- AcMnTeO6 in Cc: r2SCAN+U mean electron mass 4.90 m_e
- cobalt chromium fluoride CoCrF6 in P-1, T = 600 K: r2SCAN+U cubic forces at classical thermal displacements percent of harmonic 27, four phonon percent of heat carrying phonons scattering 14, tunnelling percent of conductivity 14
- Cs3RbTe2O8 in P-3m1: r2SCAN shifted to the HSE06 gap refractive index at long wavelengths 1.66, electronic permittivity 2.76, refractive index at 589 nm 1.69, birefringence at long wavelengths 0.036, birefringence at 589 nm 0.039, Abbe number 40
- magnesium carbide Mg2C in Fm-3m: evGW0@r2SCAN calculated band gap 1.49 eV